We ran PBE on GdInPb (P6₃/mmc) and found that its unit cell volume is 172.5 Å³ and its number of atoms in the cell is 6.
When Mg₁₁Co₂ (I4̄3m) is calculated with r²SCAN, the cell volume (Z = 4) is 1023 Å³.